| Crystal | Symmetry | Case | Method | Remark | Result | experimental value |
|---|---|---|---|---|---|---|
| CaRuZn | Imma | - | r2SCAN | - | resistivity ρ at 300 K 35.4 micro-ohm cm | - |
| LaAg$_{2}$BiS$_{4}$ (lanthanum silver bismuth sulfide) | P2/m | holes | r²SCAN + spin-orbit coupling | The undoped crystal's own electrons and holes change the coefficient by 10 μV/K or more up to 10¹⁹ per cm³ at 900 K, and the second set's often at heavier doping and lower temperature too. Those values hang on the gap, and on giving electrons and holes the same relaxation time. r2SCAN usually makes a gap too narrow. HSE06 gives these bands a gap of 1.05 eV | 600 K Seebeck coefficient when doped to 1e+18 carriers per cubic centimeter 646 μV K⁻¹; 600 K Seebeck coefficient when doped to 1e+19 carriers per cubic centimeter 452 μV K⁻¹; 600 K Seebeck coefficient when doped to 1e+20 carriers per cubic centimeter 262 μV K⁻¹; 600 K Seebeck coefficient when doped to 1e+21 carriers per cubic centimeter 98 μV K⁻¹ | - |
| LiPuBr3 | P21/m | - | HSE06 | - | theoretical minimum direct energy gap 1.16 eV | - |
| EuMnH$_{5}$ (europium manganese hydride) | Pnma | - | r2SCAN | - | Mn–H nearest-neighbor distance 1.60 Å; Eu–H nearest-neighbor distance 2.38 Å | - |
| NaDySe$_{2}$ (sodium dysprosium selenide) | R$\bar{3}$m | magnesium substitutional on dysprosium (Mg$_\text{Dy}$) | r²SCAN+rVV10 with HSE06 band edges | further charges may be stable | zero-phonon line (ZPL) for electron capture at q = 0 2.31 eV | - |
| CeS$_{2}$Br$_{2}$ | C2/m | - | r²SCAN+rVV10 shifted to the HSE06 gap | - | theoretical absorption onset energy minus bandgap 0.15 eV; lowest photon energy with direct absorption coefficient α$_{dir}$ ≥ 10 μm⁻¹ 2.07 eV; limiting efficiency of a 0.5-micrometre-thick solar cell based on the direct absorption spectrum 23.9 % | - |
| ScHfInGa intermetallic | P4mm | - | r2SCAN | - | CIELAB lightness 76; color coordinate a* -1; colour coordinate b* 2; C* (CIELAB color) 2 | - |
| YFeAl$_{2}$ intermetallic | Cmcm | - | r2SCAN | - | ρλ figure of merit along the worst transport axis 22.1 ×10⁻¹⁶ Ω m²; spin polarization of the current 28 % | - |
| ScIn$_{5}$ intermetallic | Cmmm | - | r2SCAN | - | ω$_{p}$ 5.87 eV; rms Fermi velocity ⟨v_F²⟩^(1/2) 7.75 ×10⁵ m/s; figure of merit ρ$_{0λ}$ 12.0 ×10⁻¹⁶ Ω m²; lowest Drude plasma frequency 5.56 eV; maximum Drude plasma frequency 6.25 eV; ρ$_{0λ}$ along the best axis 11.1 ×10⁻¹⁶ Ω m² | - |
| CuAu6Al | Cmmm | - | r2SCAN | - | DOS at the Fermi level (SOC included) 0.27 per eV per atom | - |
| CuMnScSe$_{3}$ (copper manganese scandium selenide) | P2$_{1}$/m | - | r2SCAN | - | electron band mass 0.60 m₀ | - |
| InSb0.978N0.022 | F-43m | random alloy | r²SCAN+rVV10 | - | enthalpy of mixing 16.5 meV/atom; symmetric Margules parameter W 1.519 eV per shared site; D$_{calc}$ 5.71 g/cm3; relative excess volume V^E/V$_{Vegard}$ -0.2 % | - |
| Pt$_{2}$Al intermetallic | Pnma | (100)-oriented surface, 8.1 Å thin film | r2SCAN | - | avg. NN distance r$_{NN}$ 2.562 Å; vertical distance between the film's topmost and bottommost nuclei 7.297 Å; shortest interatomic distance 2.507 Å | - |
| Cu5As2 | Ibam | - | the RPA on formation and cohesion (on r²SCAN's orbitals) | - | E$_{coh}$ (RPA) 3.13 eV/atom | - |
| Cd$_{2}$HgSe$_{2}$S | Cmc2$_{1}$ | holes | r²SCAN + spin-orbit coupling | The undoped crystal's own electrons and holes change the coefficient by 10 μV/K or more up to 10¹⁸ per cm³ at 600 K and up to 10¹⁹ at 900 K, and the second set's often at heavier doping and lower temperature too. Those values, of which some even have their sign reversed, hang on the gap, and on giving electrons and holes the same relaxation time. r2SCAN usually makes a gap too narrow. HSE06 gives these bands a gap of 1.11 eV | 300 K Seebeck coefficient when doped to 1e+18 carriers per cubic centimeter 510 μV K⁻¹; 300 K Seebeck coefficient when doped to 1e+19 carriers per cubic centimeter 316 μV K⁻¹; 300 K Seebeck coefficient when doped to 1e+20 carriers per cubic centimeter 145 μV K⁻¹; 300 K Seebeck coefficient when doped to 1e+21 carriers per cubic centimeter 58 μV K⁻¹ | - |
| MgZrSn intermetallic | P4/nmm | - | r2SCAN | - | intensity reflection coefficient at 450 nm 48 %; intensity reflection coefficient at 550 nm 51 %; intensity reflection coefficient at 633 nm 52 %; intensity reflection coefficient at 650 nm 51 % | - |
| Ra$_{2}$InRuO$_{6}$ (radium indium ruthenium oxide) | Fm$\bar{3}$m | - | r2SCAN | - | V/N 14.4 Å³ per atom | - |
| Hg2Ga2S3Te | P3m1 | at 1 GPa | LDA | - | electronic density of states near the Fermi level (within about 0.2 eV) 0.478 states/eV per atom | - |
| non-crystalline Ge$_{50}$Te$_{26}$As$_{14}$Se$_{10}$ | - | - | r²SCAN with HSE06's shift | a learned potential made the glass; this method failed a lab check: Tauc gap, between like materials | theoretical band gap energy by the Tauc method 0.382 eV | - |
| Rb$_{2}$KBi$_{2}$ intermetallic | C2/c | - | r²SCAN+rVV10 | - | average Bader volume per Rb atom 32.5 Å³; average Bader volume per K atom 26.3 Å³; average Bader volume per Bi atom 63.4 Å³ | - |
| CuAl$_{3}$O$_{5}$ (copper aluminum oxide) | P2$_{1}$/m | - | r2SCAN | - | theoretical minimum direct energy gap 2.57 eV | - |
| BiCdO2Cl | P21/m | - | r²SCAN+rVV10 | without LO-TO splitting | highest Γ-point phonon frequency 571 cm^-1 | - |
| ilmenite-type lithium niobate | - | potassium substitutional on niobium (K$_\text{Nb}$), 1/8 substitution | DD-RSH-CAM | doubtful | theoretical widest gap in the density of states around E$_{F}$ 3.005 eV | undoped LiNbO3 (trigonal, R3c): band gap = 4.0 eV |
| La3Al2I2 | C2/m | - | r²SCAN+rVV10 | - | 44 component of the elastic stiffness tensor in Voigt notation 24.3 GPa; 55 component of the elastic stiffness tensor in Voigt notation 17.5 GPa; 66 component of the elastic stiffness tensor in Voigt notation 22.7 GPa; 15 component of the elastic stiffness tensor in Voigt notation -6.8 GPa; 25 component of the elastic stiffness tensor in Voigt notation 2.8 GPa; 35 component of the elastic stiffness tensor in Voigt notation 6.4 GPa | - |